Within r2SCAN+U, rutile CoF2 is found to have a volume of the unit cell of 70.20 Å³ and a number of atoms in the cell of 6.